Calculated properties

Task: estimate the Boltzmann equation in the hybrid HSE06 result for Y2BeO4 [Pnma] (temperature: 300).
Answer: mean lattice thermal conductivity at 300 K by the Boltzmann equation in HSE06 4.15 W/(m K), lattice thermal conductivity in its worst direction at 300 K by the Boltzmann equation in HSE06 3.58 W/(m K), ratio of the best direction's lattice thermal conductivity to the worst's at 300 K by the Boltzmann equation in HSE06 1.46, mean width of the phonons, as a share of their frequency, at 300 K by the Boltzmann equation in HSE06 4.22 % and share of the lattice thermal conductivity that is tunnelling between modes at 300 K by the Boltzmann equation in HSE06 12.74 %

Task: estimate the Boltzmann equation in the hybrid HSE06 result for Ba2AuAs [Fm-3m] (temperature: 300).
Answer: mean lattice thermal conductivity at 300 K by the Boltzmann equation in HSE06 0.92 W/(m K), lattice thermal conductivity in its worst direction at 300 K by the Boltzmann equation in HSE06 0.92 W/(m K), ratio of the best direction's lattice thermal conductivity to the worst's at 300 K by the Boltzmann equation in HSE06 1.00, mean width of the phonons, as a share of their frequency, at 300 K by the Boltzmann equation in HSE06 4.45 % and share of the lattice thermal conductivity that is tunnelling between modes at 300 K by the Boltzmann equation in HSE06 10.12 %

Q: What does Boltzmann equation in the hybrid HSE06 give for AlMoF6 [R-3] (temperature: 300) (remark: without scattering by spins)?
A: The mean lattice thermal conductivity at 300 K by the Boltzmann equation in HSE06 is 6.67 W/(m K), the lattice thermal conductivity in its worst direction at 300 K by the Boltzmann equation in HSE06 is 5.89 W/(m K) and the ratio of the best direction's lattice thermal conductivity to the worst's at 300 K by the Boltzmann equation in HSE06 is 1.40.

Q: What does Boltzmann equation in the hybrid HSE06 give for KCaVO4 [P21/c] (temperature: 300)?
A: The mean lattice thermal conductivity at 300 K by the Boltzmann equation in HSE06 is 0.82 W/(m K), the lattice thermal conductivity in its worst direction at 300 K by the Boltzmann equation in HSE06 is 0.76 W/(m K), the ratio of the best direction's lattice thermal conductivity to the worst's at 300 K by the Boltzmann equation in HSE06 is 1.22, the mean width of the phonons, as a share of their frequency, at 300 K by the Boltzmann equation in HSE06 is 7.42 % and the share of the lattice thermal conductivity that is tunnelling between modes at 300 K by the Boltzmann equation in HSE06 is 44.61 %.